With EAM (force field), we obtain for trigonal NiAl2 [P-3m1] (remark: doubtful: it relaxed to a cell whose proportions differ from the given one's by over 8%) a volume of the unit cell of 44.54 Å³ and a number of formula units Z of 1. With PET-OMAD-S (machine-learned potential), we obtain for 2H-gallium(III) arsenide a volume of the unit cell of 90.84 Å³, a number of formula units Z of 2 and a volume per atom of 22.71 Å³. With r2SCAN+rVV10, we obtain for orthorhombic Cs2PdBr3F [Amm2] a volume of the unit cell (Z = 2) of 478.0 Å³. Calculations on rhombohedral Pt3Au2 [R-3m] with hybrid DFT (HSE06) yield a volume of the unit cell (hexagonal axes) of 240.3 Å³ and a number of atoms in the cell of 15. With DFT (r2SCAN), we obtain for tetragonal nido-pentaborane (B5H9) [I4mm] a volume of the unit cell (Z = 2) of 281.4 Å³. With MACE-MPA-0 (machine-learned potential), we obtain for C15 ZrFe2 [Fd-3m] a volume of the unit cell of 353.0 Å³ and a number of atoms in the cell of 24. Calculations on monoclinic lanthanum vanadate with LAK yield a volume of the unit cell of 343.2 Å³ and a number of formula units Z of 4. Calculations on tetragonal Cu2CdO4 [I4_1/a] with hybrid DFT (HSE06) yield a volume of the unit cell of 301.8 Å³, a number of atoms in the cell of 28 and a volume per atom of 10.78 Å³. With DFT (r2SCAN), we obtain for monoclinic Ni2Pd3 [C2/c] a volume of the unit cell of 269.2 Å³ and a number of formula units Z of 4. With AM05, we obtain for orthorhombic Pt4GeSi3 [Cmc2_1] a volume of the unit cell of 484.0 Å³ and a number of formula units Z of 4. Calculations on In3NAs2 [P3m1] with DFT (PBE) yield a volume of the unit cell of 148.7 Å³ and a number of formula units Z of 1. Calculations on rhombohedral indium monosulfide (InS) [R3m] with r2SCAN+rVV10 yield a volume of the unit cell (hexagonal axes, 12 atoms) of 316.0 Å³. Calculations on cubic ZrAuCuIn [F-43m] with hybrid DFT (HSE06) yield a volume of the unit cell (Z = 4) of 288.9 Å³ and a volume per atom of 18.05 Å³. Calculations on thorite (thorium orthosilicate) with DFT (r2SCAN) yield a volume of the unit cell of 323.6 Å³ and a number of atoms in the cell of 24. With DFT (r2SCAN), we obtain for rhombohedral HfZr2Nb2N5 [R3m] a volume of the unit cell (hexagonal axes, Z = 3) of 342.5 Å³. Calculations on monoclinic magnesium tetraphosphide (MgP4) [P2_1/c] with r2SCAN+rVV10 yield a volume of the unit cell (Z = 2) of 195.2 Å³ and a volume per atom of 19.52 Å³.